DFT results

[r2SCAN meta-GGA] Ca4IrPt (space group C2/c, monoclinic): energy above the hull (EAH) = 12 meV/atom, atomization energy per atom = 4.11 eV/atom, density of states at the Fermi level = 0.41 per eV per atom, bare electronic specific heat coefficient γ = 5.82 mJ/(mol K²), D_calc = 5.68 g/cm^3, formation enthalpy with spin-orbit coupling = -0.556 eV/atom
[r2SCAN meta-GGA] LaNi4Al (space group P-6m2, hexagonal): energy above the hull (EAH) = 53 meV/atom, atomization energy per atom = 4.72 eV/atom, density of states at the Fermi level = 0.59 per eV per atom, bare electronic specific heat coefficient γ = 8.40 mJ/(mol K²), D_calc = 7.53 g/cm^3
[PBEsol+DMFT] Zr2Ti2B3 (space group C2/m, monoclinic): Sommerfeld parameter γ = 19.516 mJ/(mol K²)
[r2SCAN meta-GGA] Gd3Ga2 (space group I4/mcm, tetragonal): energy above the hull (EAH) = 14 meV/atom, atomization energy per atom = 4.12 eV/atom, density of states at the Fermi level = 0.47 per eV per atom, bare electronic specific heat coefficient γ = 5.50 mJ/(mol K²), D_calc = 7.84 g/cm^3
[r2SCAN meta-GGA] MoAl5 (space group R-3c, rhombohedral): energy above the hull (EAH) = 8 meV/atom, atomization energy per atom = 4.19 eV/atom, density of states at the Fermi level = 0.23 per eV per atom, bare electronic specific heat coefficient γ = 3.24 mJ/(mol K²), D_calc = 4.22 g/cm^3; vs observed: MoAl5 (phase not stated): density 3.981 g/cm³ (X-ray)
[r2SCAN meta-GGA] Na3Pu3SnS8 (space group R-3m): energy above the hull (EAH) = 21 meV/atom, atomization energy per atom = 4.29 eV/atom, density of states at the Fermi level = 0.28 per eV per atom, bare electronic specific heat coefficient γ = 10.1 mJ/(mol K²), D_calc = 5.25 g/cm^3, formation enthalpy with spin-orbit coupling = -1.623 eV/atom
[r2SCAN meta-GGA] Cd2RhO4 (space group Pbam, orthorhombic): energy above the hull (EAH) = 32 meV/atom, atomization energy per atom = 3.80 eV/atom, density of states at the Fermi level = 0.47 per eV per atom, bare electronic specific heat coefficient γ = 7.70 mJ/(mol K²), D_calc = 7.73 g/cm^3
[PET-OMAD-S (machine-learned potential)] MgNb2B6 (space group P6/mmm, hexagonal): lowest zone-center optical phonon frequency (negative if imaginary) = 215.0 1/cm, mean linear expansion coefficient α at 300 K = 6.033 10⁻⁶/K, Grüneisen coefficient at a temperature of 300 K = 1.355, Cp at 300 K = 146.07 J/(mol K), entropy at 298.15 K = 111.51 J/(mol K)
[r2SCAN meta-GGA] Ca3Zn4Ga2 (space group C2/m, monoclinic): energy above the hull (EAH) = 81 meV/atom, atomization energy per atom = 2.33 eV/atom, density of states at the Fermi level = 0.44 per eV per atom, bare electronic specific heat coefficient γ = 9.36 mJ/(mol K²), D_calc = 4.49 g/cm^3
[r2SCAN meta-GGA] Nb2FeNi3 (space group P6_3/mmc, hexagonal): energy above the hull (EAH) = 51 meV/atom, atomization energy per atom = 5.40 eV/atom, density of states at the Fermi level = 0.93 per eV per atom, bare electronic specific heat coefficient γ = 13.08 mJ/(mol K²), D_calc = 8.85 g/cm^3
[PBEsol+DMFT] YFeIn (space group C2/m, monoclinic), 8 GPa: Sommerfeld parameter γ = 13.608 mJ/(mol K²)
[r2SCAN+DMFT at 600 K with a fixed double counting] HfTi2C3 (space group Immm): magnetic-ion character at the poorer band edge in DMFT, set to 0 if gapless or if a wide band determines the gap = 0.00 %, electronic heat capacity coefficient by DMFT = 1.848 mJ/(mol K²)
[r2SCAN meta-GGA] delta-WN (space group P-6m2, hexagonal): energy above the hull (EAH) = 326 meV/atom, atomization energy per atom = 6.53 eV/atom, density of states at the Fermi level = 0.49 per eV per atom, bare electronic specific heat coefficient γ = 2.32 mJ/(mol K²), D_calc = 16.13 g/cm^3, formation enthalpy with spin-orbit coupling = -0.130 eV/atom; vs observed: density 15940 kg/m³ (hexagonal), formation enthalpy -24.5 kJ/mol (δ, WC-type, 298 K)
[r2SCAN meta-GGA] Fe15ZnAl4 (space group P4/mmm, tetragonal): energy above the hull (EAH) = 19 meV/atom, atomization energy per atom = 4.43 eV/atom, density of states at the Fermi level = 0.42 per eV per atom, bare electronic specific heat coefficient γ = 19.8 mJ/(mol K²), D_calc = 6.95 g/cm^3
[r2SCAN meta-GGA] Sc4Au3Al (space group R-3m, rhombohedral): energy above the hull (EAH) = 25 meV/atom, atomization energy per atom = 4.51 eV/atom, density of states at the Fermi level = 0.56 per eV per atom, bare electronic specific heat coefficient γ = 10.56 mJ/(mol K²), D_calc = 8.51 g/cm^3, formation enthalpy with spin-orbit coupling = -0.795 eV/atom
[r2SCAN+rVV10] Ba3Pd2As4 (space group C2/m, monoclinic): energy above the hull (EAH) = 0.0 meV/atom, atomization energy per atom = 4.17 eV/atom, density of states at the Fermi level = 0.37 per eV per atom, bare electronic specific heat coefficient γ = 7.74 mJ/(mol K²), D_calc = 6.53 g/cm^3